Computed values

According to r²SCAN with HSE06 band edges, a Mg substitutional on Ga in orthorhombic ordered Ga0.2Al0.8P [Imm2] (remark: further charges may be stable) has a charge-state transition level (0/-) referenced to the VBM of 0.28 eV and a charge-state transition level (0/-) under the CBM of 2.00 eV.
According to r2SCAN, monoclinic Sr3AuIn [C2/m] (remark: metallic, and in good metals electrons carry most of the heat) has a K/G of 2.21, a longitudinal speed of sound of 2.83 km/s, a shear-wave speed c_s of 1.50 km/s, an average elastic wave velocity v_m of 1.68 km/s, a θ_Debye of 150 K and an amorphous limit of the lattice thermal conductivity of 0.29 W/(m K).
According to r²SCAN and r²SCAN+rVV10, orthorhombic lead chlorobromide [Pnma] has a static dielectric constant of 45.9.
According to r2SCAN, an isolated sheet of Sb2STe2 (remark: doubtful) has a CBM depth below vacuum of 4.52 eV.
At the DSH level, cubic Na4HF3 [Pm-3m] shows a computed direct band gap of 9.967 eV.
According to r²SCAN shifted to the HSE06 gap, LiInP2O7 [P21] has an absorption threshold for vertical transitions at α = 1 μm⁻¹ of 6.94 eV, a computed absorption threshold measured from the band-gap energy of 0.73 eV, an absorption threshold for vertical transitions at α = 10 μm⁻¹ of 7.62 eV, an optical absorption coefficient for vertical transitions at a wavelength of 589 nm of 0.00 per μm and an ideal solar conversion efficiency of a 0.5 micron thick PV cell without phonon-assisted absorption of 0.0 %.
According to r2SCAN, CNAS (Ca3Al3NbSi2O14) has a Ca phonon band center of 193 cm⁻¹, an Al phonon band center of 457 cm⁻¹, a Nb phonon band center of 255 cm⁻¹, a Si phonon band center of 593 cm⁻¹ and an O phonon band center of 486 cm⁻¹.
At the PBEsol level, LiLa2NbO6 [P21/c] (+0.5% biaxial strain in the (001) plane) shows a softest optical mode frequency at q = 0 (negative if unstable) of 66.06 cm⁻¹, an average ε_∞ of 5.015 and a long-wavelength refractive index n_∞ averaged over polarisation directions of 2.240.
At the r2SCAN level, hexagonal LiSrYbAlSbSe2 [P63/mmc] shows a magnetic moment of 0.00 μB per atom.
According to r2SCAN, monoclinic Cu4SnS4 [P21/c] has an energy above the convex hull of 51 meV atom⁻¹, a cohesive energy per atom of 3.74 eV atom⁻¹, a calculated density of 4.98 g/cc and a formation energy per atom including spin-orbit coupling of -0.334 eV atom⁻¹. Experimentally, it has a density of 4.953 g/cm³ (α, monoclinic, 170 K, from X-rays). Experimentally, Cu4SnS4 (Pnma) has a formation enthalpy of -327.7 kJ/mol (298 K, EMF).
At the r²SCAN with hybrid band edges level, the a-Si0.5Sr0.5O1.09N0.27–GaN interface (remark: a learned potential made the glass) shows a ΔE_v (barrier for holes) of 0.382 eV.
At the r2SCAN level, the (100) surface plane of tetragonal Y3HfRh4 [P4/mmm] (top layer a half layer of Rh, then Y3Hf) shows a mean of the two principal surface stresses (tension positive) of -0.5 N/m.
At the r2SCAN level, orthorhombic Ti6MnFe5 [Cmmm] shows an imaginary part of the interband dielectric function at 3 eV of 30 and an imaginary part of the interband dielectric function at 5 eV of 10.
According to r2SCAN, orthorhombic ScHfIn2 [Cmmm] has a main component V_zz of the EFG tensor at Sc of -1.79 ×10²¹ V/m², a quadrupole asymmetry parameter for scandium of 0.88, a Sc quadrupolar coupling constant C_Q (absolute value) of 9.51 MHz, a highest ν_NQR(Sc) of 1.87 MHz, a main component V_zz of the EFG tensor at Hf of -12.8 ×10²¹ V/m² and a quadrupole asymmetry parameter for hafnium of 0.72.
According to r²SCAN+rVV10, ramsdellite-type titania has a magnetic moment of 0.00 μB per atom.
At the PBEsol level, orthorhombic TiGeSi [Cmmm] (at the lattice parameters of WGeSi) shows a computed band gap of 0.00 eV.
According to r²SCAN+rVV10, tetragonal AuCd8In15Ge8As32 [I-4] has an enthalpy of formation of -0.21 eV atom⁻¹.
At the r²SCAN+SOC level, electrons as charge carriers in monoclinic WO2(SeO3) [Cc] shows a maximum S²σ/τ at 300 K of 26 ×10¹⁰ W/(m K² s), a maximum S²σ/τ at 600 K of 39 ×10¹⁰ W/(m K² s) and a maximum S²σ/τ at 900 K of 45 ×10¹⁰ W/(m K² s).
At the r2SCAN level, orthorhombic Mg3SiO4F2 [Pnma] shows a main component V_zz of the EFG tensor at Si of -1.85 ×10²¹ V/m², a quadrupole asymmetry parameter for silicon of 0.16, a main component V_zz of the EFG tensor at F of -4.74 ×10²¹ V/m² and a quadrupole asymmetry parameter for fluorine of 0.60.
According to r2SCAN, tetragonal Ru2TiSi [P4/mmm] has a density of electronic states at ε_F of 0.041 per eV per atom.
According to r²SCAN+rVV10, face-centered cubic Pd(100) on tetragonal Ba2HfS4(001) (remark: this method failed a lab check: work of separation) has a work of separation per unit area of 1.61 J/m².
According to r2SCAN, NiPd3 [Pm-3m] has an unscreened free-carrier plasma energy ħω_p of 6.60 eV, a first (lowest) plasmon energy of 7.70 eV, a negative of the ratio of the real to the imaginary part of the permittivity at 633 nm of 1.0, an opaque-surface solar absorptance α_sol of 25 %, a visible light transmission (VLT) through a 10 nm film of 24 % and a mean imaginary part of the interband dielectric function from 800 to 2500 nm of 41.
At the r2SCAN level, Ce2PuSb2N2 [C2/m] shows a magnetic moment of 0.00 μB per atom.
At the r²SCAN+U level, rhombohedral CaFeTi(PO4)3 [R3c] (T = 300 K) shows a C_V per unit volume of 2.13 MJ/(m³ K).
At the r²SCAN+rVV10 level, the (110) surface plane of orthorhombic AlSiCN [Pmn21] shows a surface formation energy of 2.68 J/m².
According to r2SCAN, HfSc2Ru3 [P4/mmm] has a c-axis electron-phonon resistivity at 300 K of 5.439 μΩ·cm and a conduction-electron mean free path at 300 K of 18.19 nm.
According to HSE06, Pa2PI2 [P-3m1] has a computed band gap of 0.00 eV.
At the HSE06 level, monoclinic LuTaSe4 [P2/c] (-3% uniaxial deformation along [010]) shows a softest optical mode frequency at q = 0 (negative if unstable) of 50.55 cm⁻¹.
At the HSE06+SOC level, orthorhombic ordered SnSe0.5S0.5 [Pmn21] shows a σ/τ (undoped, 600 K) of 0.00041 ×10¹⁸ per Ω m s and a σ/τ (undoped, 900 K) of 0.019 ×10¹⁸ per Ω m s.
According to SevenNet-l3i5 (machine-learned potential), BaAl2Sn2O8 [P-3] has a bulk modulus K of 67 GPa.
According to HSE06, zinc-blende beryllia (under biaxial strain of +2% in the (110) plane) has a computed band gap of 8.49 eV. When unstrained BeO (P63mc) is measured, the band gap is 10.4 eV.
According to HSE06, the (001) surface plane of monoclinic C6H6CdN8O4 [C2/c] (top layer O (out of CO2N2), then CON2 (out of CO2N2), H, CNH, NH, CdC2, NH, CNH, H and CO2N2, from the bulk band edges) has a CBM depth below vacuum of 2.79 eV.